Q: What does PBE give for CoFeP (P-62m)?
A: The cell volume is 98.01 Å³ and the number of formula units Z is 3.

Task: estimate the revTPSS result for FeB-type LaSi (Pnma).
Answer: cell volume 201.4 Å³ and number of atoms in the cell 8

Task: estimate the MEAM (force field) result for body-centered cubic vanadium metal.
Answer: volume of the unit cell (2 atoms) 27.85 Å³

Q: What does r²SCAN give for PtSr<sub>5</sub>C<sub>2</sub>S<sub>2</sub> (P3m1)?
A: The unit cell volume is 868.8 Å³ and the number of atoms in the cell is 30.